Simulation summary

TiN (titanium mononitride) (space group P6_3/mmc), starting from the P63/mmc structure
functional: MACE-MPA-0 (machine-learned potential)
energy relative to the rocksalt structure: 131.5 meV/atom